La2Pd11Ga3Th4O10 (I4/mmm) by r2SCAN meta-GGA => unit cell volume 942.6 Å³, number of atoms in the cell 60, volume per atom 15.71 Å³
PbZnTe2 (P3m1, #156) by GGA-PBEsol => unit cell volume 419.6 Å³, number of atoms in the cell 12, volume per atom 34.97 Å³